orthorhombic Sr₃Mg₄Au₄ (space group Immm, orthorhombic) / r²SCAN / formation energy -0.64 eV/atom
tetragonal ordered Sc₃Ga₀.₅Al₀.₅ (space group P4/mmm, tetragonal) / r²SCAN / density of states at the Fermi level 0.71 per eV per atom
Au(111)/MgTe(10-10) interface / r2SCAN+rVV10 / closest atomic contact across the interface 2.66 angstrom / interface dipole potential step ΔV 0.32 eV
β-BeO / HSE06+BSE / binding energy of the first direct exciton 0.725 eV / energy of the lowest optically active exciton 8.560 eV / BSE refractive index at 589 nm 1.741; vs observed: BeO (bromellite (wurtzite type), P63mc): refractive index = 1.719 (at 589 nm); BeO (wurtzite, P63mc): exciton binding energy = 175 meV
tetragonal AgMg₂InS₄ (space group I-42m, tetragonal), nitrogen atom occupying a sulfur lattice site / r2SCAN with HSE06 band edges / number of unpaired electrons in the +2 charge state 1 / number of unpaired electrons in the +1 charge state 0.00 / number of unpaired electrons in the 0 charge state 1 / number of unpaired electrons in the -1 charge state 0.00
trigonal KYZnCl₆ (space group P-31c, trigonal) / r2SCAN+rVV10 / electric field gradient V_zz at Zn -0.39 ×10²¹ V/m² / EFG asymmetry (Zn) 0.00 / magnitude of C_Q(Zn) 1.14 MHz / highest-frequency Zn NQR line 0.342 MHz / electric field gradient V_zz at Cl -5.72 ×10²¹ V/m² / EFG asymmetry (Cl) 0.92
monoclinic Mg₂Ir₂Al₃ (space group C2/m, monoclinic) / r²SCAN / formation energy -0.65 eV/atom
BaMg₂P₂(10-11)/CdZnTe₂(100) [zincblende (110)] interface / r2SCAN+rVV10 / work of separation per unit area 0.575 J/m² / closest atomic contact across the interface 2.69 angstrom / interface dipole potential step ΔV -1.84 eV